DFT results

## C14H18Cl2N2S2 (P21/c)
HSE06 results
calculated Eg (direct): 3.25 eV
calculated SOC-corrected band gap: 3.19 eV

## Sr6Ge5N2 (Pmmn)
r2SCAN results
average Sr Bader charge: 1.37 e
average Ge Bader charge: -0.91 e
average N Bader charge: -1.82 e